DFT results

MnAl2I8 (C2/m) by r2SCAN+U+rVV10 → hole mass along an axis tilted 18° from [10−1] 2.6 m_e, hole effective mass along b 3.4 m_e, hole mass along an axis tilted 22° from [101] 7.6 m_e
Cu4(NH3)(CN2)2 (P6_3mc) by DFT-r2SCAN → valence-band hole effective mass within the ab plane 1.9 m_e, c-axis hole effective mass 1.3 m_e
CaZrO3 (R-3) by DFT-r2SCAN → valence-band hole effective mass within the ab plane 4.0 m_e, c-axis hole effective mass 6.4 m_e
KCuF6 (C2/m) by DFT-r2SCAN → hole effective mass along b 2.8 m_e, hole effective mass at 14° from the c* axis 3.3 m_e, hole eff. mass (14° from a) 26 m_e
double perovskite LiLa2RuO6 by DFT-r2SCAN → hole mass along an axis tilted 26° from [101] 2.8 m_e, hole effective mass along b 4.3 m_e, hole mass along an axis tilted 10° from [10−1] 7.4 m_e
Mg2FeTeO6 (P1) by r2SCAN+U → effective mass of holes at 15° to the ac-plane normal 30 m_e
Gd(TeO3)F (P2_1/m) by DFT-r2SCAN → a-axis hole effective mass 0.85 m_e, hole effective mass perpendicular to the ab plane 4.2 m_e, hole effective mass along b 15 m_e
CaZnOS (Pca2_1) by DFT-r2SCAN → a-axis hole effective mass 0.60 m_e, hole effective mass along b 1.8 m_e, c-axis hole effective mass 1.8 m_e
LaZrTa3O11 (C2) by DFT-r2SCAN → a-axis hole effective mass 0.98 m_e, hole effective mass along b 1.8 m_e, hole effective mass perpendicular to the ab plane 22 m_e
NaAgVBr6 (C2) by r2SCAN+U+rVV10 → hole effective mass along [10−1] 1.5 m_e, hole effective mass along b 1.9 m_e, hole mass along an axis tilted 5° from [101] 2.2 m_e
NpHfS4 (C2/m) by r2SCAN+rVV10 → hole mass 10° off the c-axis 2.4 m_e, hole effective mass along b 6.0 m_e, m* of holes at 10° from the normal to (100) 12 m_e
PdGeS (Pca21) by DFT-r2SCAN → a-axis hole effective mass 0.35 m_e, hole effective mass along b 0.37 m_e, c-axis hole effective mass 0.70 m_e
SeS2 (C2) by r2SCAN+rVV10 → c-axis hole effective mass 0.53 m_e, hole effective mass along b 1.3 m_e, hole effective mass along a* 1.3 m_e
CdICl2 (P-1) by r2SCAN+rVV10 → hole mass along an axis tilted 15° from [1−10] 0.84 m_e, hole mass along an axis tilted 11° from [110] 1.6 m_e
AgV2(PO4)(P2O7) (C2/c) by r2SCAN+U → hole effective mass along [101] 3.8 m_e, hole mass along an axis tilted 16° from [10−1] 10 m_e, hole effective mass along b 13 m_e
Ag4MgO6 (R-3m) by DFT-r2SCAN → valence-band hole effective mass within the ab plane 2.0 m_e, c-axis hole effective mass 5.6 m_e
TaIrS4 (Pmn2_1) by r2SCAN+rVV10 → hole effective mass along b 1.2 m_e, a-axis hole effective mass 1.4 m_e, c-axis hole effective mass 4.6 m_e
CdCN3H6Br3 (C2/c) by r2SCAN+rVV10 → m* of holes at 14° from the normal to (100) 0.82 m_e, hole mass 14° off the c-axis 8.7 m_e, hole effective mass along b 28 m_e
Mg(H2PO2)2·6H2O (P4_2/nmc) by r2SCAN+rVV10 → valence-band hole effective mass within the ab plane 6.7 m_e, c-axis hole effective mass 5.3 m_e
Na2Tl2MnO6 (C2/m) by DFT-r2SCAN → hole effective mass along b 3.9 m_e, m* of holes at 16° from the normal to (100) 8.1 m_e, hole mass 16° off the c-axis 18 m_e
CdMnS2 (P3m1) by DFT-r2SCAN → valence-band hole effective mass within the ab plane 2.8 m_e, c-axis hole effective mass 1.4 m_e
AcCrO4F (C2/m) by DFT-r2SCAN → hole mass 7° off the c-axis 3.5 m_e, m* of holes at 7° from the normal to (100) 12 m_e, hole effective mass along b 37 m_e
Ba2CaWO6 (C2/m) by DFT-r2SCAN → c-axis hole effective mass 3.0 m_e, hole effective mass along b 3.1 m_e, hole effective mass along a* 3.5 m_e
CsRb2Ge2Br7 (C2/m) by r2SCAN+rVV10 → a-axis hole effective mass 0.12 m_e, hole effective mass along b 0.13 m_e